tetragonal Ta2BeGe2 (space group P4/mbm) | DFT (PBEsol) | cell volume per atom 15.2 A^3/atom